Simulation summary

According to PBEsol + SOC, ScZnSn (P63/mmc) has a phonon energy at 50% accumulation of the 77 K electrical resistivity of 11 meV.
According to r²SCAN, WGe2 (Pnma) has a phonon energy at 50% accumulation of the 77 K electrical resistivity of 17 meV.